Compound, Space group, Functional, Remark, Result, experiment
sanmartinite (O₄WZn), -, BLYP, -, highest Γ-point phonon frequency including LO-TO splitting 844 cm⁻¹, -
Co₂O₄Zn, "Fd3̄m, no. 227", B3LYP, -, highest Γ-point phonon frequency including LO-TO splitting 726 cm⁻¹, -
lime (CaO), -, r2SCAN+D3, -, highest Γ-point phonon frequency including LO-TO splitting 574 cm⁻¹; LO(Γ) frequency 574 cm⁻¹, "zone-centre LO phonon 587 cm⁻¹ (NaCl type, infrared reflection analysis)"
AlC₃Ta₄, "P6₃/mmc, no. 194", r2SCAN+D4, "the same as without the splitting, since it is a metal in r²SCAN+D4", highest Γ-point phonon frequency including LO-TO splitting 718 cm⁻¹, -